{"formula": "Se3S5", "sg": "P1", "xc": "DFT (LDA)", "remark": "doubtful: it includes the strain energy of another functional's geometry", "ΔE_mix vs. C2221 Se and C2221 S [meV/atom]": 31.74}